crystal  symmetry  theory  result
Sb2OSe2  C2/m  r2SCAN+rVV10  volume of the unit cell 480.2 Å³; number of formula units Z 4
W3MoSe8  P-6m2  PBE+D3(BJ)  unit cell volume (12 atoms) 238.0 Å³
CO2  P6422  LAK  volume of the unit cell 72.97 Å³; number of atoms in the cell 9; volume per atom 8.107 Å³
Sr2Fe2OS2Cl2  I4/mmm  DFT (r2SCAN)  unit cell volume (18 atoms) 348.5 Å³